crystal	symmetry	functional	result
post-perovskite CaRhO3	-	DFT-HSE06	total spin moment 1.0 μB/formula unit
Rb2Mg(TeO3)2	R-3m	r²SCAN+rVV10	magnetic moment 0.00 μB per formula unit
ZnTi6N4 (zinc titanium nitride)	#63	DFT-r2SCAN	magnetic moment per formula unit 0.00 μB
rock-salt MnSe	-	DFT-r2SCAN	total magnetic moment per formula unit 0.00 μB